DFT results

* alpha-PbO2-type SnO2: r2SCAN ε_∞ 4.21, ε_0 − ε_∞ 7.44, refractive index n 2.05, optical birefringence 0.042, reflectivity below the band gap 0.119, α_e 4.39 Å³ per formula unit; vs experiment: SnO2 (P42/mnm): electronic permittivity 4.1 (approximate value); SnO2 (cassiterite (rutile), P42/mnm): size of the birefringence 0.097 (at 589 nm); SnO2 (rutile, P42/mnm): refractive index 2 (approximate)
* scheelite-type RbReO4, +3% biaxial strain in the (100) plane: PET-MAD-S 1.6 (machine-learned potential) atomic volume 19 Å^3/atom
* junction between BaZrO3 and LaLuO3 grown on LaInO3(001): a dielectric-dependent hybrid with spin–orbit coupling (remark: this method failed a lab check: barrier for electrons) CBO (second layer − the first layer) 2.148 eV
* Mn23C6 [Fm-3m, cubic]: r2SCAN color coordinate L* 79, CIE 1976 a* coordinate -1, b* (CIELAB color) 2, chroma (C*_ab) 2
* Ti4ZnAl11 [P4mm, tetragonal], substitutional Cd on the Al site (Cd_Al) (site 4 of 7), 9.09% Cd: HSE06 mean density of states in a window of roughly ±0.4 eV centred on E_F 0.310 states/eV per atom
* CuZn2AlSe4 [I-42m, tetragonal], neutral Cu-site vacancy (V_Cu), Cu-rich: r2SCAN ΔE_f without atomic relaxation 0.72 eV
* TmOsB2 [Pnma, orthorhombic]: r2SCAN real permittivity ε′ at 633 nm 9.6, ε_2 at 633 nm 20
* YPd2O4 [I41/a, tetragonal]: r2SCAN G 66 GPa, modulus of elasticity in tension 177 GPa
* FePd7 [Fm-3m, cubic]: PBEsol bulk modulus B 202 GPa
* Al0.9Hf0.1O1.55/InGaAs2: r2SCAN with hybrid band edges (remark: a learned potential made the glass; this method failed its lab check) CBO (insulator − the semiconductor) 2.952 eV, VBO (semiconductor − the insulator) 3.634 eV
* C17H18O [P-1, triclinic]: r2SCAN+rVV10 n-type DOS effective mass 7.2 m0, effective conduction band density of states (300 K) 4.9e+20 cm^-3, energy difference between the first and second conduction bands 0.00 eV, effective mass (holes) 14 m0, hole density-of-states effective mass 7.6 m0, 300 K effective density of valence-band states N_V 5.3e+20 cm^-3
* SnGeSc4Te8 [R3m, rhombohedral]: PET-MAD-S 1.6 (machine-learned potential) stiffness matrix element C44 6.71 GPa, Poisson's ratio from the Hill-averaged bulk and shear moduli 0.387, polycrystalline P-wave velocity 3.295 km/s, isotropic aggregate V_S 1.415 km/s, Θ_D (elastic) 148.0 K
* MgCu6Zn5 [Cmmm, orthorhombic]: r2SCAN V_zz at the Mg nucleus 0.17 ×10²¹ V/m², electric field gradient asymmetry η at the magnesium nucleus 0.03, magnitude of C_Q(Mg) 0.835 MHz, highest Mg NQR frequency 0.250 MHz
* NaBaHgSb [F-43m, cubic]: r2SCAN average distance from each atom to its closest neighbor 3.487 angstrom, unit-cell edge length a 8.052 angstrom, average nearest-neighbor distance at the 8-coordinate Ba site 3.487 angstrom
* cubic SrF2(110) grown on tetragonal TiAl(110): r2SCAN+rVV10 (remark: an idealized interface; this method failed its lab check) inverse interface capacitance (electronic response only) 0.2 m²/F, frozen-ion interfacial contribution to the equivalent oxide thickness 0.1 angstrom
* Ba2BiSb2 [P4/mbm, tetragonal]: r2SCAN+rVV10 wavelength at the reflectance minimum 440 nm, reflectivity at the bottom of the spectral dip 40 %
* Cd(CH4N2S)2(SCN)2 [P-1, triclinic]: r2SCAN+rVV10 mean on-site force constant Φ_ii of Cd 90 N/m, mean on-site force constant Φ_ii of C 773 N/m, mean on-site force constant Φ_ii of N 782 N/m, mean on-site force constant Φ_ii of H 261 N/m, mean on-site force constant Φ_ii of S 215 N/m
* Ca2NpO5 [C2/c]: r2SCAN+U hull distance 12 meV atom⁻¹, calculated density 5.48 g cm⁻³
* Fd-3m Pd13Te3(100) on Pm-3m ScPd3(100): r2SCAN+rVV10 ideal work of separation 3.42 J m⁻², shortest distance across the interface 2.69 angstrom, contact potential 0.62 eV
* double perovskite Sr2TbRuO6, at 300 K: r2SCAN heat-carrier mean free path (median) 24 nm, median v_g (heat carriers) 2.8 km/s, median lifetime of heat-carrying phonons 8.1 ps
* TmBi2O4Cl [P4/mmm, tetragonal]: HSE06 (remark: 4f levels left out) calculated energy gap 2.5 eV
* ZrGeSi [Cmcm, orthorhombic], substitutionally disordered alloy: r2SCAN heat of mixing 10.5 meV atom⁻¹, regular solution parameter Ω 0.063 eV per shared site, calculated density 6.07 g cm⁻³, relative volume deviation from Vegard's law 0.1 %
* TbRhSi3 [I4mm]: HSE06 undoped a-axis Seebeck coefficient at room temperature 1 μV/K, undoped a-axis Seebeck coefficient at 600 K 1 μV/K, undoped a-axis Seebeck coefficient at 900 K 0 μV/K, Seebeck tensor component S_cc at room temperature without doping 5 μV/K, Seebeck tensor component S_cc at 600 K without doping 9 μV/K, Seebeck tensor component S_cc at 900 K without doping 13 μV/K
* Cs4IrO6 [R-3c, rhombohedral]: r2SCAN Curie temperature 58 K, mean-field transition temperature T_MF 77 K, Weiss constant θ 77 K, bandwidth of the spin-wave dispersion 84 meV
* ordered KBr0.25Cl0.75 [Cmmm, orthorhombic]: r2SCAN+rVV10 average Bader volume per K atom 21.5 Å³, average Bader volume per Br atom 45.6 Å³, average Bader volume per Cl atom 40.0 Å³
* InGa3Al4Sb8 [R3m, rhombohedral]: MVS electron effective mass 0.16 m0
* SmTe2 [P4/nmm, tetragonal]: r2SCAN with spin–orbit coupling (remark: The undoped crystal's own electrons and holes change the coefficient by 10 μV/K or more up to 10²⁰ per cm³ at 300 K, up to 10²¹ at 600 K and up to 10²¹ at 900 K, and the second set's often at heavier doping and lower temperature too. Those values hang on the overlap, and on giving electrons and holes the same relaxation time. r2SCAN can close a real gap) undoped Seebeck coefficient α at room temperature (scattering rate ∝ DOS) 8 μV/K, undoped Seebeck coefficient α at 600 K (scattering rate ∝ DOS) 10 μV/K, undoped Seebeck coefficient α at 900 K (scattering rate ∝ DOS) 13 μV/K
* Zr6TiBi2 [P-62m, hexagonal]: r2SCAN number of electrons outside the atoms per formula unit 0.05
* Na2Pr4O2Cl9 [P21/m, monoclinic]: r2SCAN hole effective mass along [001] 2.8 m0, b-axis hole mass m_h,b 19 m0
* BiSb3 [R-3m, rhombohedral]: r2SCAN+rVV10 V_zz at the Bi nucleus -4.74 ×10²¹ V/m², electric field gradient asymmetry η at the bismuth nucleus 0.00, magnitude of C_Q(Bi) 48.3 MHz, highest Bi NQR frequency 8.06 MHz, V_zz at the Sb nucleus -8.06 ×10²¹ V/m², electric field gradient asymmetry η at the antimony nucleus 0.60
* Mg3PtPd [Cmcm]: optPBE-vdW (remark: doubtful: it includes the strain energy of another functional's geometry) formation energy from the elements -0.7 eV per atom
* CaCeO2Te [I4mm, tetragonal]: r2SCAN shifted to the HSE06 gap n_∞ 3.19, ε_∞ 10.2, refractive index at 589 nm 2.44, long-wavelength birefringence 0.630, birefringence at 589 nm 0.909, direct optical absorption onset E_onset at 1 μm⁻¹ 1.14 eV